First-principles data

Compound & Symmetry & System & Functional & Result \\
\hline
CaScMn2Ge2 & P-3m1 & - & DFT-LDA & average DOS within approximately ±0.2 eV of the Fermi level 0.822 states/eV per atom; spin polarization P close to the Fermi level -53.72 %; largest local magnetic moment (spin contribution) 3.363 μ_B \\
hexagonal Ti$_3$Mo$_3$Ge$_2$Si & P$\bar{6}$2m & under uniaxial strain of -1% in the [0001] direction & mBEEF & average DOS within approximately ±0.2 eV of the Fermi level 0.726 states/eV per atom; strain energy 1.138 meV per atom; uniaxial tensile stress (negative in compression) -2.359 GPa \\
monoclinic Ni$_7$Ga$_3$ & C2/m & - & r²SCAN & average DOS within approximately ±0.2 eV of the Fermi level 0.714 states/eV per atom \\
tetragonal YRh$_2$Sn(100) surface & I4/mmm & 8.9 Å thin film & DFT-LDA & average DOS within approximately ±0.2 eV of the Fermi level 0.397 states/eV per atom \\
tetragonal FeCoIn & I4mm & - & GGA-PBEsol & average DOS within approximately ±0.2 eV of the Fermi level 0.751 states/eV per atom; average electron speed at the Fermi level 3.434 10⁵ m/s; spin polarization P close to the Fermi level -49.48 %; Hill shear modulus 58.38 GPa; isotropic Young's modulus in the Voigt–Reuss–Hill (VRH) scheme 154.3 GPa; single-crystal elastic constant C11 188.2 GPa \\
rhombohedral Ca$_2$AuZn$_3$ & R$\bar{3}$m & - & HSE & average DOS within approximately ±0.2 eV of the Fermi level 0.470 states/eV per atom \\
tetragonal Cu$_2$CdPbS$_4$ & I$\bar{4}$2m & - & rSCAN & average DOS within approximately ±0.2 eV of the Fermi level 0.196 states/eV per atom \\
hcp titanium & - & -2.4% (10$\bar{1}$0) biaxial strain & HSE & average DOS within approximately ±0.2 eV of the Fermi level 0.590 states/eV per atom; average electron speed at the Fermi level 4.222 10⁵ m/s; strain energy 13.40 meV per atom; avg. in-plane stress (+ = tension) -5.553 GPa \\
CsCl-type RhIn & - & +1% (110) biaxial strain & r2SCAN+rVV10 & average DOS within approximately ±0.2 eV of the Fermi level 0.554 states/eV per atom; average electron speed at the Fermi level 4.007 10⁵ m/s; strain energy 1.888 meV per atom; avg. in-plane stress (+ = tension) 2.158 GPa \\
rock-salt ZnS & Fm-3m & - & rVV10 & average DOS within approximately ±0.2 eV of the Fermi level 0.289 states/eV per atom; average electron speed at the Fermi level 3.436 10⁵ m/s \\
tetragonal Pd$_2$CuSn & P4/mmm & - & rMS-RPBEl & average DOS within approximately ±0.2 eV of the Fermi level 0.383 states/eV per atom; average electron speed at the Fermi level 6.948 10⁵ m/s \\
Zr2AuAs4 & P-4m2 & on the lattice of Zr2CuAs4 & HSE12s+SOC & average DOS within approximately ±0.2 eV of the Fermi level 0.178 states/eV per atom \\
tetragonal CrCoPt$_2$ & P4/mmm & (001) in-plane biaxial strain of +4.5%, no out-of-plane cell relaxation & MGGAC & average DOS within approximately ±0.2 eV of the Fermi level 1.161 states/eV per atom; spin polarization P close to the Fermi level -23.85 %; largest local magnetic moment (spin contribution) 3.266 μ_B \\
TiRe2S4Se2 & P3m1 & - & r2SCAN+rVV10 & average DOS within approximately ±0.2 eV of the Fermi level 0.541 states/eV per atom \\
hexagonal Sc$_2$S & P6$_3$/mmc & at the lattice parameters of Sc$_2$Se & rMS-RPBEl & average DOS within approximately ±0.2 eV of the Fermi level 1.660 states/eV per atom \\
monoclinic LaRhGa & C2/m & at the lattice parameters of LaCuGa & GGA-PBEsol & average DOS within approximately ±0.2 eV of the Fermi level 0.760 states/eV per atom; direction-averaged Drude plasma frequency 3.652 eV; product of resistivity and electron mean free path, averaged over directions 14.21 10⁻¹⁶ Ω m² \\
hexagonal LaInSi & P6$_3$/mmc & - & r²SCAN & average DOS within approximately ±0.2 eV of the Fermi level 0.278 states/eV per atom \\
IrNiCu2 & P4mm & (110) surface, 9.2 Å film & HSE12s & average DOS within approximately ±0.2 eV of the Fermi level 0.702 states/eV per atom \\
hexagonal NbTaRuC & P$\bar{6}$m2 & - & SCAN+rVV10 & average DOS within approximately ±0.2 eV of the Fermi level 0.560 states/eV per atom \\
hexagonal NbMoN$_2$ & P$\bar{6}$m2 & - & optB88-vdW & average DOS within approximately ±0.2 eV of the Fermi level 0.473 states/eV per atom; average electron speed at the Fermi level 4.680 10⁵ m/s; Hill shear modulus 182.3 GPa; isotropic Young's modulus in the Voigt–Reuss–Hill (VRH) scheme 460.6 GPa; single-crystal elastic constant C11 565.8 GPa; single-crystal elastic constant C12 168.1 GPa \\
hexagonal Sc$_2$Co$_3$Ga(10$\bar{1}$0) surface & P6$_3$/mmc & 4.3 Å thin film & HISS & average DOS within approximately ±0.2 eV of the Fermi level 0.313 states/eV per atom; spin polarization P close to the Fermi level -0.59 %; largest local magnetic moment (spin contribution) 2.008 μ_B \\
Fe2Mo & P63/mmc & (10-10) surface, 4.0 Å film & HSE & average DOS within approximately ±0.2 eV of the Fermi level 0.483 states/eV per atom; spin polarization P close to the Fermi level -27.65 %; largest local magnetic moment (spin contribution) 3.373 μ_B \\
tetragonal Co$_4$AgRu$_5$ & P4/mmm & under uniaxial strain of -2% in the [100] direction & GGA-PBEsol & average DOS within approximately ±0.2 eV of the Fermi level 1.264 states/eV per atom; spin polarization P close to the Fermi level -2.09 %; strain energy 5.632 meV per atom; uniaxial tensile stress (negative in compression) -7.375 GPa \\
tetragonal Cd$_4$SnTe$_5$ & I4/mmm & - & r2SCAN+SOC & average DOS within approximately ±0.2 eV of the Fermi level 0.238 states/eV per atom \\